compound, space group, functional, total spin moment (SOC included) [μB per formula unit]
rhombohedral Al₃CuHf₂, "R3̄m, rhombohedral", r²SCAN, 0.44
monoclinic Ce₄S₈Tl, "C2/m, monoclinic", r²SCAN+rVV10, 0.95
Ta4Ru5Al, P4/mmm, r²SCAN, 0.71
tetragonal TeTi₃, "I4̄, tetragonal", r²SCAN, 0.15
tetragonal Ru₂V₃W, "P4/mmm, tetragonal", r²SCAN, 0.81
hexagonal AlLa₆Sb₂, "P6̄2m, hexagonal", r²SCAN+rVV10, 6.24
monoclinic Ac₅O₁₂Pd₂, "C2/m, monoclinic", r²SCAN, 0.85
orthorhombic HfNb₃Ru₄, "Pmmm, orthorhombic", r²SCAN, 1.26